Simulation summary

We ran r2SCAN meta-GGA on MgAgAs-type LuNiSb and found that its electron polaron coupling constant α is 0.195, its polaron binding energy for electrons is 4.8 meV, its Fröhlich polaron coupling constant for holes is 0.118, its polaron binding energy for holes is 2.9 meV, its polaronic hole mass is 0.31 m_e and its mean longitudinal optical phonon energy is 25 meV.
When HRhTe₂ (Pmn2₁) is calculated with HSE06+D3(BJ), the lowest ω_opt(Γ) (< 0 if imaginary) is 45.34 cm-1.
We ran HSE06 hybrid DFT on cesium lithium iridium oxide (Cs₃LiIrO₄) (C2/c) and found that its calculated electronic band gap is 2.52 eV.
We ran r2SCAN meta-GGA on the Mg-Ni-Zn compound Mg₁₄NiZn (P-6m2) and found that its average Bader volume per Mg atom is 15.3 Å³, its average Bader volume per Ni atom is 51.3 Å³ and its average Bader volume per Zn atom is 43.5 Å³.
We ran r²SCAN with HSE06 band edges on interstitial Ag in AgGaS2 (Pna21) (in the growth that favours it most) and found that its charge-state +1 formation energy (E_F at the VB maximum) is -0.15 eV, its charge-state 0 formation energy (E_F at the VB maximum) is 2.20 eV and its charge-state -1 formation energy (E_F at the VB maximum) is 5.12 eV.
When the Ca-Rh-Al compound CaRh₂Al₉ (P6/mmm) is calculated with r2SCAN meta-GGA, the average Bader volume per Ca atom is 16.6 Å³, the average Bader volume per Rh atom is 38.6 Å³ and the average Bader volume per Al atom is 14.1 Å³.
When the S-N pair (S_Si–Nᵢ) in c-elemental silicon is calculated with HSE06 hybrid DFT, the binding energy E_b (> 0 is attractive) for S_Si¹⁺ + Nᵢ⁰ → (S_Si–Nᵢ)¹⁺ is 1.86 eV and the binding energy E_b (> 0 is attractive) for S_Si¹⁺ + Nᵢ¹⁻ → (S_Si–Nᵢ)⁰ is 1.62 eV.
We ran r2SCAN meta-GGA on the Cu-Au-Ga compound CuAuGa₄ (P4/mmm) and found that its ε_2^inter(0.5 eV) is 64, its ε_2^inter(0.75 eV) is 62, its ε_2^inter(1 eV) is 54, its ε_2^inter(1.25 eV) is 28, its ε_2^inter(1.5 eV) is 20 and its ε_2^inter(2 eV) is 25.
When AgPd3S4 (P42/m) is calculated with r2SCAN meta-GGA, the ε_2^inter(3 eV) is 14 and the ε_2^inter(5 eV) is 7.5.
Experimentally, LiAlSiO4 (eucryptite) has a size of the birefringence of 0.014 (at 589 nm). Experimentally, LiAlSiO4 (α-eucryptite) has a refractive index of 1.572 (single crystal, at 589 nm, single value). We ran r²SCAN shifted to the HSE06 gap on gamma-eucryptite (LiAlSiO4) (Pc) and found that its refractive index extrapolated to infinite wavelength is 1.54, its high-frequency relative permittivity is 2.39, its refractive index at a wavelength of 589 nm is 1.55, its long-wavelength Δn is 0.007, its birefringence Δn at 589 nm is 0.007 and its Abbe number V_d is 79.
We ran HISS on the (11-20) facet of ordered Mg₀.₄Zn₀.₆S₀.₂Se₀.₈ (R3m) (8.0 Å thick layer) and found that its calculated smallest direct gap is 3.730 eV.
We ran r2SCAN meta-GGA on the Rb-Ga compound RbGa₃ (I-4m2) and found that its stiffness coefficient c11 is 89.2 GPa, its stiffness coefficient c12 is 6.5 GPa, its stiffness coefficient c13 is 14.5 GPa, its stiffness coefficient c33 is 91.7 GPa, its stiffness coefficient c44 is 29.4 GPa and its stiffness coefficient c66 is 14.7 GPa.
We ran GGA-PBEsol on the Ca-Ir-Zn-Sn compound Ca₂Ir₄ZnSn₃ (P-4m2) and found that its lowest ω_opt(Γ) (< 0 if imaginary) is 36.64 cm-1.
We ran r²SCAN+rVV10 on KNbH₂Cl₈ (P-1) and found that its maximum phonon frequency is 2662 cm-1 and its frequency of the highest longitudinal optical (LO) mode at the Γ point is 2662 cm-1.
We ran HSE06 hybrid DFT on Ni2InGeO6 (P1) and found that its magnitude of the largest Ni magnetic moment within atomic spheres is 1.67 μ_B.
We ran SevenNet-l3i5 (machine-learned potential) on a neutral missing W atom (v_W) in Ta-W-Ru compound Ta₂W₂Ru (I4/mmm) (relative to the pure elements, supercell of 25 atoms) and found that its formation energy is 1.92 eV.
We ran GGA-PBEsol on the Mn-Co-Pt compound Mn₂CoPt (Cmmm) (cell parameters taken from Mn₂CoNi) and found that its mean density of states in a window of roughly ±0.2 eV centred on E_F is 1.293 states/eV per atom, its average Fermi velocity is 3.408 10⁵ m/s, its spin polarisation of the electronic states near the Fermi level is -3.94 %, its E_MAE (easy axis > 0) is 0.007 meV atom⁻¹, its MAE per unit volume (positive for easy-axis anisotropy) is 0.111 MJ/m³ and its μ_orb of the most magnetic element is 0.001 μ_B.
When TiFeRh2 (P4/mmm) is calculated with r2SCAN meta-GGA, the volume per atom is 13.8 Å^3/atom.
We ran r2SCAN meta-GGA on the Ca-Pd-Zn compound Ca₈PdZn₂ (C2/m) and found that its local magnetic moment on Zn is 0.04 μ_B.
When CdGe2Br6 (C2/m) is calculated with DFT-LDA, the lowest ω_opt(Γ) (< 0 if imaginary) is 35.08 cm-1.
When hole-type charge carriers in pyrochlore calcium pyroantimonate is calculated with r²SCAN+SOC (remark: The undoped crystal's own electrons and holes change the coefficient by 10 μV/K or more up to 10¹⁹ per cm³ at 600 K and up to 10²⁰ at 900 K, and the second set's often at heavier doping and lower temperature too. Those values, of which some even have their sign reversed, hang on the gap, and on giving electrons and holes the same relaxation time. r2SCAN usually makes a gap too narrow. HSE06 gives these bands a gap of 1.44 eV), the thermopower S with 1e+18 carriers/cm³ at 900 K is -267 μV K⁻¹, the thermopower S with 1e+19 carriers/cm³ at 900 K is -172 μV K⁻¹, the thermopower S with 1e+20 carriers/cm³ at 900 K is 382 μV K⁻¹ and the thermopower S with 1e+21 carriers/cm³ at 900 K is 241 μV K⁻¹.
When ordered MgS₀.₂Te₀.₈ (Imm2) is calculated with HSE06 hybrid DFT, the calculated smallest direct gap is 2.882 eV.
In experiments on AgAlS2 (chalcopyrite, I-42d), the refractive index is 2.3. We ran r2SCAN meta-GGA on AgAlS₂ (silver thioaluminate) (P3m1) and found that its high-frequency relative permittivity is 6.81, its ionic dielectric constant is 18.3, its n is 2.61, its birefringence is 0.193, its optical reflectivity at photon energies below E_g is 0.199 and its clamped-ion polarisability is 11.6 Å³ per formula unit.
We ran SOGGA11 on the Ag-Pt-Cu-Al compound Ag₂PtCuAl₂ (C2) (cell parameters taken from Ir₂PtCuAl₂) and found that its calculated electronic band gap is 0.00 eV.
When zirconium cobalt nitride (Zr₂CoN₂) (I4/mmm) is calculated with r2SCAN meta-GGA, the volume per atom is 12.0 Å^3/atom.
When strontium gold scandium telluride (SrAuScTe₃) (Cmcm) is calculated with HSE06 hybrid DFT, the calculated electronic band gap is 0.92 eV.
We ran r²SCAN+rVV10 on barium gallium arsenide (Ba₃GaAs₃) (Pnma) and found that its shortest Ga–As bond length is 2.52 Å, its shortest Ba–Ga bond length is 3.25 Å and its shortest Ba–As bond length is 3.28 Å.
When GaB₃As₃Bi (P3m1) is calculated with r2SCAN meta-GGA, the crystal density is 6.340 g/cc, the average nearest-neighbor distance is 2.164 Å, the a is 3.644 Å, the unit-cell edge length c is 12.20 Å and the ⟨d_NN⟩ (Bi site, 4-fold coordination) is 2.314 Å.
When the trigonal SiO₂(01-11)/cubic HfO₂(110) interface, lattice match 2 is calculated with r²SCAN+rVV10, the closest atomic contact across the interface is 1.61 Å.
When the Zr-In compound ZrIn₂ (I4₁/amd) is calculated with r2SCAN meta-GGA, the stiffness coefficient c11 is 150 GPa, the stiffness coefficient c12 is 66.9 GPa, the stiffness coefficient c13 is 58.0 GPa, the stiffness coefficient c33 is 151 GPa, the stiffness coefficient c44 is 51.4 GPa and the stiffness coefficient c66 is 62.1 GPa.
When Sr₂InO₃Cl (P4/nmm) (cell parameters taken from Ba₂InO₃Cl) is calculated with SCAN+rVV10, the calculated electronic band gap is 2.53 eV.
We ran HSE06 hybrid DFT on gadolinium vanadium oxide (GdVO₃) (P-1) and found that its calculated minimum direct band gap is 2.96 eV.